DFT results

crystal & space group & method & result \\
\hline
lithium nitride (10-10) on a rubidium hydride (100) substrate & - & r²SCAN+rVV10 with HSE06 band edges & valence band offset ΔEv (positive if lower in RbH) 1.80 eV; conduction band offset ΔEc (positive if lower in RbH) -0.0915 eV \\
Ba2Pd2In & Cmmm & r2SCAN & stiffness matrix element C44 18.1 GPa; stiffness matrix element C55 27.3 GPa; stiffness matrix element C66 20.1 GPa \\